DFT results

At the r²SCAN+rVV10 level, C20H13ClS (space group P-1) shows a stiffness coefficient c44 of 2.6 GPa, a stiffness coefficient c55 of 5.6 GPa, a stiffness coefficient c66 of 7.5 GPa, a stiffness coefficient c14 of -1.6 GPa, a stiffness coefficient c15 of -0.3 GPa and a stiffness coefficient c16 of -0.2 GPa.